Computed values

crystal  symmetry  case  functional  remark  result
CsNa2LaBr6  R3  -  PBEsol  without LO-TO splitting  top zone-centre optical mode 176 cm⁻¹
Ag2GaAlO4  P-3m1  Mg on Ga's site, in equilibrium with the phases into which the crystal would decompose  r²SCAN with HSE06 band edges  further charges may be stable  formation energy in the -1 charge state with the Fermi level at the valence band maximum 2.04 eV
AgCl(11-20) surface  R3m  film thickness 8.4 Å  PET-OMAD-S (machine-learned potential)  -  surface energy γ 0.05 J/m²
Bi<sub>2</sub>O<sub>2</sub>S  P-3m1  -  HSE06 with spin–orbit coupling  -  intrinsic σ/τ at 900 K 0.00013 ×10¹⁸ per Ω m s
CrSi<sub>4</sub>P<sub>4</sub>  P1  -  r²SCAN  -  volume 17.1 Å^3/atom
Ba<sub>2</sub>Bi<sub>3</sub>  Pnna  -  r²SCAN+rVV10  -  DOS at E<sub>F</sub> 0.29 per eV per atom
EuAl<sub>2</sub>Ge(001) surface  Pnma  Al-terminated, with EuGe beneath  r²SCAN  -  surface energy γ 0.99 J/m²
Cu<sub>2</sub>ZnSiSe<sub>2</sub>S<sub>2</sub>  C2  holes  r²SCAN with spin–orbit coupling  -  (PF/τ)_max (300 K, abs(S) ≥ 100 μV/K) 15 ×10¹⁰ W/(m K² s)